When Fe11O16 (space group #74) (couplings: orders-hse06, transition: Néel, kelvin: 300) is calculated with HSE06 fit to orders, Monte Carlo (remark: classical, and 1020 K with the quantum factor), the Néel point from a fit to magnetic orders with the HSE06 hybrid functional is 732 K.